At the DFT-r2SCAN level, InZn3La4 (R-3m, no. 166) (remark: metallic, and in good metals electrons carry most of the heat) shows a bulk-to-shear modulus ratio of 2.18, a compressional wave velocity of 3.44 km/s, a transverse wave speed c_T of 1.84 km/s, a mean acoustic wave velocity of 2.05 km/s, a T_Debye of 202 K and a minimum lattice contribution to the thermal conductivity of 0.43 W m-1 K-1. At the DFT-r2SCAN level, Mo5WNb6 (Immm, no. 71) (remark: metallic, and in good metals electrons carry most of the heat) shows a bulk-to-shear modulus ratio of 2.95, a compressional wave velocity of 5.74 km/s, a transverse wave speed c_T of 2.77 km/s, a mean acoustic wave velocity of 3.11 km/s, a T_Debye of 363 K and a minimum lattice contribution to the thermal conductivity of 0.96 W m-1 K-1. According to r2SCAN+rVV10, SrBaSiSe4 (P2_1/m, no. 11) has a bulk-to-shear modulus ratio of 1.94, a compressional wave velocity of 3.37 km/s, a transverse wave speed c_T of 1.86 km/s, a mean acoustic wave velocity of 2.07 km/s, a T_Debye of 202 K and a minimum lattice contribution to the thermal conductivity of 0.42 W m-1 K-1. According to DFT-r2SCAN, TiHfSbAs (P6_3mc, no. 186) (remark: metallic, and in good metals electrons carry most of the heat) has a bulk-to-shear modulus ratio of 1.70, a compressional wave velocity of 4.88 km/s, a transverse wave speed c_T of 2.80 km/s, a mean acoustic wave velocity of 3.11 km/s, a T_Debye of 339 K and a minimum lattice contribution to the thermal conductivity of 0.78 W m-1 K-1. At the DFT-r2SCAN level, Ga3AuCu4Y2 (P-4m2, no. 115) (remark: metallic, and in good metals electrons carry most of the heat) shows a bulk-to-shear modulus ratio of 3.91, a compressional wave velocity of 4.22 km/s, a transverse wave speed c_T of 1.84 km/s, a mean acoustic wave velocity of 2.08 km/s, a T_Debye of 240 K and a minimum lattice contribution to the thermal conductivity of 0.66 W m-1 K-1. At the r2SCAN+rVV10 level, C4H7Al3FN2O12P3 (P-1) shows a bulk-to-shear modulus ratio of 1.84, a compressional wave velocity of 5.22 km/s, a transverse wave speed c_T of 2.93 km/s, a mean acoustic wave velocity of 3.26 km/s, a T_Debye of 428 K and a minimum lattice contribution to the thermal conductivity of 1.2 W m-1 K-1. According to DFT-r2SCAN, Ni2ScYSb2 (Pm, no. 6) has a bulk-to-shear modulus ratio of 1.56, a compressional wave velocity of 5.30 km/s, a transverse wave speed c_T of 3.12 km/s, a mean acoustic wave velocity of 3.46 km/s, a T_Debye of 379 K and a minimum lattice contribution to the thermal conductivity of 0.87 W m-1 K-1. At the DFT-r2SCAN level, Sc4PtCu2Ag (R-3m) (remark: metallic, and in good metals electrons carry most of the heat) shows a bulk-to-shear modulus ratio of 2.65, a compressional wave velocity of 4.75 km/s, a transverse wave speed c_T of 2.38 km/s, a mean acoustic wave velocity of 2.67 km/s, a T_Debye of 304 K and a minimum lattice contribution to the thermal conductivity of 0.77 W m-1 K-1. At the DFT-r2SCAN level, Rh2Mg11 (I-43m, no. 217) (remark: metallic, and in good metals electrons carry most of the heat) shows a bulk-to-shear modulus ratio of 1.88, a compressional wave velocity of 5.59 km/s, a transverse wave speed c_T of 3.12 km/s, a mean acoustic wave velocity of 3.47 km/s, a T_Debye of 385 K and a minimum lattice contribution to the thermal conductivity of 0.91 W m-1 K-1. At the DFT-r2SCAN level, strontium tetrafluoroberyllate (SrBeF4) (P2_1/c, no. 14) shows a bulk-to-shear modulus ratio of 2.21, a compressional wave velocity of 4.97 km/s, a transverse wave speed c_T of 2.64 km/s, a mean acoustic wave velocity of 2.95 km/s, a T_Debye of 380 K and a minimum lattice contribution to the thermal conductivity of 1.1 W m-1 K-1. At the r2SCAN+rVV10 level, C14H20N6O8S2Zn (P-1, no. 2) shows a bulk-to-shear modulus ratio of 2.53, a compressional wave velocity of 4.06 km/s, a transverse wave speed c_T of 2.07 km/s, a mean acoustic wave velocity of 2.31 km/s, a T_Debye of 323 K and a minimum lattice contribution to the thermal conductivity of 1.0 W m-1 K-1. At the DFT-r2SCAN level, Sc4C2S (Cmcm, no. 63) (remark: metallic, and in good metals electrons carry most of the heat) shows a bulk-to-shear modulus ratio of 1.48, a compressional wave velocity of 7.95 km/s, a transverse wave speed c_T of 4.74 km/s, a mean acoustic wave velocity of 5.25 km/s, a T_Debye of 626 K and a minimum lattice contribution to the thermal conductivity of 1.6 W m-1 K-1. According to r2SCAN+U, Ag2Co3P4O14 (P-1, no. 2) has a bulk-to-shear modulus ratio of 2.81, a compressional wave velocity of 5.73 km/s, a transverse wave speed c_T of 2.81 km/s, a mean acoustic wave velocity of 3.16 km/s, a T_Debye of 417 K and a minimum lattice contribution to the thermal conductivity of 1.2 W m-1 K-1. According to DFT-r2SCAN, Zn2CuLa (Cmcm, no. 63) (remark: metallic, and in good metals electrons carry most of the heat) has a bulk-to-shear modulus ratio of 2.76, a compressional wave velocity of 3.87 km/s, a transverse wave speed c_T of 1.91 km/s, a mean acoustic wave velocity of 2.15 km/s, a T_Debye of 240 K and a minimum lattice contribution to the thermal conductivity of 0.60 W m-1 K-1. According to DFT-r2SCAN, ZnV2 (Fmmm, no. 69) (remark: metallic, and in good metals electrons carry most of the heat) has a bulk-to-shear modulus ratio of 2.22, a compressional wave velocity of 6.16 km/s, a transverse wave speed c_T of 3.27 km/s, a mean acoustic wave velocity of 3.65 km/s, a T_Debye of 458 K and a minimum lattice contribution to the thermal conductivity of 1.3 W m-1 K-1. At the DFT-r2SCAN level, Li3CeSb2 (P-3m1) shows a bulk-to-shear modulus ratio of 1.33, a compressional wave velocity of 4.20 km/s, a transverse wave speed c_T of 2.58 km/s, a mean acoustic wave velocity of 2.85 km/s, a T_Debye of 299 K and a minimum lattice contribution to the thermal conductivity of 0.65 W m-1 K-1. At the DFT-r2SCAN level, Zn3PdMg (P2_1/m, no. 11) (remark: metallic, and in good metals electrons carry most of the heat) shows a bulk-to-shear modulus ratio of 2.37, a compressional wave velocity of 4.39 km/s, a transverse wave speed c_T of 2.28 km/s, a mean acoustic wave velocity of 2.55 km/s, a T_Debye of 304 K and a minimum lattice contribution to the thermal conductivity of 0.79 W m-1 K-1. At the DFT-r2SCAN level, WTa12O33 (C2, no. 5) shows a bulk-to-shear modulus ratio of 2.38, a compressional wave velocity of 6.27 km/s, a transverse wave speed c_T of 3.25 km/s, a mean acoustic wave velocity of 3.64 km/s, a T_Debye of 451 K and a minimum lattice contribution to the thermal conductivity of 1.2 W m-1 K-1. According to r2SCAN+rVV10, PtSe2O5 (C2/c, no. 15) has a bulk-to-shear modulus ratio of 1.87, a compressional wave velocity of 2.76 km/s, a transverse wave speed c_T of 1.54 km/s, a mean acoustic wave velocity of 1.72 km/s, a T_Debye of 210 K and a minimum lattice contribution to the thermal conductivity of 0.55 W m-1 K-1. At the DFT-r2SCAN level, Al3ZnMg (P2_1/m, no. 11) (remark: metallic, and in good metals electrons carry most of the heat) shows a bulk-to-shear modulus ratio of 3.52, a compressional wave velocity of 5.35 km/s, a transverse wave speed c_T of 2.43 km/s, a mean acoustic wave velocity of 2.74 km/s, a T_Debye of 314 K and a minimum lattice contribution to the thermal conductivity of 0.84 W m-1 K-1. At the DFT-r2SCAN level, Ca2InOsO6 (P21/c) shows a bulk-to-shear modulus ratio of 2.22, a compressional wave velocity of 6.39 km/s, a transverse wave speed c_T of 3.39 km/s, a mean acoustic wave velocity of 3.79 km/s, a T_Debye of 489 K and a minimum lattice contribution to the thermal conductivity of 1.4 W m-1 K-1. According to DFT-r2SCAN, Ru2SrBa3O9 (P-3m1, no. 164) has a bulk-to-shear modulus ratio of 1.73, a compressional wave velocity of 5.48 km/s, a transverse wave speed c_T of 3.13 km/s, a mean acoustic wave velocity of 3.48 km/s, a T_Debye of 422 K and a minimum lattice contribution to the thermal conductivity of 1.1 W m-1 K-1. According to DFT-r2SCAN, GaPd4La2P3 (P-4m2, no. 115) (remark: metallic, and in good metals electrons carry most of the heat) has a bulk-to-shear modulus ratio of 2.84, a compressional wave velocity of 4.84 km/s, a transverse wave speed c_T of 2.37 km/s, a mean acoustic wave velocity of 2.66 km/s, a T_Debye of 301 K and a minimum lattice contribution to the thermal conductivity of 0.77 W m-1 K-1. According to DFT-r2SCAN, Pd3Cu2Zn (P4/mmm) (remark: metallic, and in good metals electrons carry most of the heat) has a bulk-to-shear modulus ratio of 2.89, a compressional wave velocity of 4.86 km/s, a transverse wave speed c_T of 2.36 km/s, a mean acoustic wave velocity of 2.66 km/s, a T_Debye of 333 K and a minimum lattice contribution to the thermal conductivity of 0.94 W m-1 K-1. At the DFT-r2SCAN level, AlGaZnAg3 (P2_1/m, no. 11) (remark: metallic, and in good metals electrons carry most of the heat) shows a bulk-to-shear modulus ratio of 4.97, a compressional wave velocity of 3.84 km/s, a transverse wave speed c_T of 1.53 km/s, a mean acoustic wave velocity of 1.73 km/s, a T_Debye of 203 K and a minimum lattice contribution to the thermal conductivity of 0.60 W m-1 K-1. According to DFT-r2SCAN, SnGa2Ca5 (I4/mcm, no. 140) (remark: metallic, and in good metals electrons carry most of the heat) has a bulk-to-shear modulus ratio of 1.60, a compressional wave velocity of 4.40 km/s, a transverse wave speed c_T of 2.57 km/s, a mean acoustic wave velocity of 2.85 km/s, a T_Debye of 274 K and a minimum lattice contribution to the thermal conductivity of 0.55 W m-1 K-1. According to DFT-r2SCAN, P2TeO7 (P-1, no. 2) has a bulk-to-shear modulus ratio of 1.17, a compressional wave velocity of 4.14 km/s, a transverse wave speed c_T of 2.62 km/s, a mean acoustic wave velocity of 2.88 km/s, a T_Debye of 360 K and a minimum lattice contribution to the thermal conductivity of 0.92 W m-1 K-1. According to DFT-r2SCAN, NiRhPd2 (Cm) (remark: metallic, and in good metals electrons carry most of the heat) has a bulk-to-shear modulus ratio of 2.44, a compressional wave velocity of 5.22 km/s, a transverse wave speed c_T of 2.69 km/s, a mean acoustic wave velocity of 3.01 km/s, a T_Debye of 374 K and a minimum lattice contribution to the thermal conductivity of 1.0 W m-1 K-1. According to DFT-r2SCAN, YAgGe (F-43m) (remark: metallic, and in good metals electrons carry most of the heat) has a bulk-to-shear modulus ratio of 2.58, a compressional wave velocity of 4.39 km/s, a transverse wave speed c_T of 2.22 km/s, a mean acoustic wave velocity of 2.48 km/s, a T_Debye of 261 K and a minimum lattice contribution to the thermal conductivity of 0.61 W m-1 K-1. According to DFT-r2SCAN, GaPd3Sr4 (Pmm2, no. 25) (remark: metallic, and in good metals electrons carry most of the heat) has a bulk-to-shear modulus ratio of 2.20, a compressional wave velocity of 3.34 km/s, a transverse wave speed c_T of 1.77 km/s, a mean acoustic wave velocity of 1.98 km/s, a T_Debye of 193 K and a minimum lattice contribution to the thermal conductivity of 0.41 W m-1 K-1. At the DFT-r2SCAN level, Sn2LaGe (P4/mmm, no. 123) (remark: metallic, and in good metals electrons carry most of the heat) shows a bulk-to-shear modulus ratio of 1.98, a compressional wave velocity of 3.82 km/s, a transverse wave speed c_T of 2.10 km/s, a mean acoustic wave velocity of 2.34 km/s, a T_Debye of 236 K and a minimum lattice contribution to the thermal conductivity of 0.51 W m-1 K-1. At the DFT-r2SCAN level, η-Ni3Mo3C (remark: metallic, and in good metals electrons carry most of the heat) shows a bulk-to-shear modulus ratio of 2.34, a compressional wave velocity of 6.85 km/s, a transverse wave speed c_T of 3.57 km/s, a mean acoustic wave velocity of 4.00 km/s, a T_Debye of 522 K and a minimum lattice contribution to the thermal conductivity of 1.5 W m-1 K-1.